Simulation summary

Q: What does r²SCAN + spin-orbit coupling give for holes in SrO (space group Pm-3m)?
A: The S (300 K, doping 1e+18 cm⁻³) is 660 uV/K, the S (300 K, doping 1e+19 cm⁻³) is 463 uV/K, the S (300 K, doping 1e+20 cm⁻³) is 272 uV/K and the S (300 K, doping 1e+21 cm⁻³) is 118 uV/K.

Task: estimate the r²SCAN + spin-orbit coupling result for hole-type charge carriers in beta-tin(II) tetraborate.
Answer: S (300 K, doping 1e+18 cm⁻³) 561 uV/K, S (300 K, doping 1e+19 cm⁻³) 365 uV/K, S (300 K, doping 1e+20 cm⁻³) 182 uV/K and S (300 K, doping 1e+21 cm⁻³) 63 uV/K

Task: estimate the r²SCAN + spin-orbit coupling result for hole-type charge carriers in MgZnTe2 (space group No. 8).
Answer: S (300 K, doping 1e+18 cm⁻³) 475 uV/K, S (300 K, doping 1e+19 cm⁻³) 287 uV/K, S (300 K, doping 1e+20 cm⁻³) 136 uV/K and S (300 K, doping 1e+21 cm⁻³) 37 uV/K

Q: What does r²SCAN + spin-orbit coupling give for negative charge carriers (e⁻) in distrontium zinc disilicate (space group No. 113)?
A: The S (300 K, doping 1e+18 cm⁻³) is -391 uV/K, the S (300 K, doping 1e+19 cm⁻³) is -201 uV/K and the S (300 K, doping 1e+20 cm⁻³) is -62 uV/K.

Task: estimate the r²SCAN + spin-orbit coupling result for electrons in CaV2O6 (space group C2/m) (remark: The electrons are so heavy that they may hop rather than move in bands, which the calculation assumes).
Answer: S (300 K, doping 1e+18 cm⁻³) -830 uV/K, S (300 K, doping 1e+19 cm⁻³) -632 uV/K, S (300 K, doping 1e+20 cm⁻³) -434 uV/K and S (300 K, doping 1e+21 cm⁻³) -239 uV/K

Task: estimate the r²SCAN + spin-orbit coupling result for hole-type charge carriers in CaTiTeO6 (space group No. 149) (remark: The holes are so heavy that they may hop rather than move in bands, which the calculation assumes).
Answer: S (300 K, doping 1e+18 cm⁻³) 788 uV/K, S (300 K, doping 1e+19 cm⁻³) 590 uV/K, S (300 K, doping 1e+20 cm⁻³) 392 uV/K and S (300 K, doping 1e+21 cm⁻³) 195 uV/K

Task: estimate the HSE06 + spin-orbit coupling result for hole-type charge carriers in BiB2O4F (space group No. 145).
Answer: S (300 K, doping 1e+18 cm⁻³) 773 uV/K, S (300 K, doping 1e+19 cm⁻³) 575 uV/K, S (300 K, doping 1e+20 cm⁻³) 377 uV/K and S (300 K, doping 1e+21 cm⁻³) 186 uV/K

Task: estimate the HSE06 + spin-orbit coupling result for hole-type charge carriers in defect chalcopyrite mercury indium selenide.
Answer: S (300 K, doping 1e+18 cm⁻³) 423 uV/K, S (300 K, doping 1e+19 cm⁻³) 246 uV/K, S (300 K, doping 1e+20 cm⁻³) 131 uV/K and S (300 K, doping 1e+21 cm⁻³) 52 uV/K

Q: What does HSE06 + spin-orbit coupling give for hole-type charge carriers in V2MoO8 (space group No. 35)?
A: The S (300 K, doping 1e+18 cm⁻³) is 662 uV/K, the S (300 K, doping 1e+19 cm⁻³) is 464 uV/K, the S (300 K, doping 1e+20 cm⁻³) is 267 uV/K and the S (300 K, doping 1e+21 cm⁻³) is 84 uV/K.

Q: What does r²SCAN + spin-orbit coupling give for hole-type charge carriers in Zn6VO4(PO4)3 (space group No. 1) (remark: The holes are so heavy that they may hop rather than move in bands, which the calculation assumes)?
A: The S (300 K, doping 1e+18 cm⁻³) is 713 uV/K, the S (300 K, doping 1e+19 cm⁻³) is 515 uV/K, the S (300 K, doping 1e+20 cm⁻³) is 318 uV/K and the S (300 K, doping 1e+21 cm⁻³) is 130 uV/K.

Task: estimate the r²SCAN + spin-orbit coupling result for holes in Al4C2SeS (space group I-4).
Answer: S (300 K, doping 1e+18 cm⁻³) 592 uV/K, S (300 K, doping 1e+19 cm⁻³) 397 uV/K, S (300 K, doping 1e+20 cm⁻³) 220 uV/K and S (300 K, doping 1e+21 cm⁻³) 95 uV/K

Q: What does HSE06 + spin-orbit coupling give for holes in SiAsTe3 (space group R-3)?
A: The S (300 K, doping 1e+18 cm⁻³) is 552 uV/K, the S (300 K, doping 1e+19 cm⁻³) is 354 uV/K, the S (300 K, doping 1e+20 cm⁻³) is 158 uV/K and the S (300 K, doping 1e+21 cm⁻³) is 32 uV/K.

Task: estimate the r²SCAN + spin-orbit coupling result for negative charge carriers (e⁻) in KPt2Se3 (space group No. 166) (remark: The undoped crystal's own electrons and holes change the coefficient by 10 μV/K or more up to 10¹⁸ per cm³ at 900 K, and the second set's often at heavier doping and lower temperature too. Those values hang on the gap, and on giving electrons and holes the same relaxation time. r2SCAN usually makes a gap too narrow. HSE06 gives these bands a gap of 1.44 eV).
Answer: S (300 K, doping 1e+18 cm⁻³) -471 uV/K, S (300 K, doping 1e+19 cm⁻³) -276 uV/K, S (300 K, doping 1e+20 cm⁻³) -110 uV/K and S (300 K, doping 1e+21 cm⁻³) -29 uV/K

Task: estimate the HSE06 + spin-orbit coupling result for hole-type charge carriers in dicopper sulfate (space group No. 70).
Answer: S (300 K, doping 1e+18 cm⁻³) 732 uV/K, S (300 K, doping 1e+19 cm⁻³) 534 uV/K, S (300 K, doping 1e+20 cm⁻³) 336 uV/K and S (300 K, doping 1e+21 cm⁻³) 145 uV/K

Q: What does r²SCAN + spin-orbit coupling give for negative charge carriers (e⁻) in Cu3PSe3S (space group No. 8) (remark: The undoped crystal's own electrons and holes change the coefficient by 10 μV/K or more up to 10¹⁸ per cm³ at 600 K and up to 10¹⁹ at 900 K, and the second set's often at heavier doping and lower temperature too. Those values hang on the gap, and on giving electrons and holes the same relaxation time. r2SCAN usually makes a gap too narrow. HSE06 gives these bands a gap of 1.10 eV)?
A: The S (300 K, doping 1e+18 cm⁻³) is -394 uV/K, the S (300 K, doping 1e+19 cm⁻³) is -210 uV/K, the S (300 K, doping 1e+20 cm⁻³) is -94 uV/K and the S (300 K, doping 1e+21 cm⁻³) is -37 uV/K.

Task: estimate the r²SCAN + spin-orbit coupling result for negative charge carriers (e⁻) in benitoite-type BaSi4O9.
Answer: S (300 K, doping 1e+18 cm⁻³) -434 uV/K, S (300 K, doping 1e+19 cm⁻³) -242 uV/K, S (300 K, doping 1e+20 cm⁻³) -87 uV/K and S (300 K, doping 1e+21 cm⁻³) -31 uV/K